{"compound": "Mn3Co3Si2", "space_group": "R3m", "method": "r2SCAN", "total magnetic moment [μB per formula unit]": 14.0}
{"compound": "Fe₂OSe", "space_group": "No. 166", "method": "revPBE", "remark": "not the ground state", "magnetic moment [μB/formula unit]": 7.30}